Simulation summary

| Crystal | Symmetry | Theory | Volume of the conventional unit cell (Z = 1) [Å³] |
|---|---|---|---|
| LaPd4Zn | No. 187 | GAM | 117.8 |